| Formula | Space group | Method | Total magnetic moment per atom [Bohr magnetons per atom] |
|---|---|---|---|
| Ca5Sn3O | I4/mcm | HSE | 0.0 |
| Sn1 Sr5 Zn2 | I4/mcm | r²SCAN | 0.1 |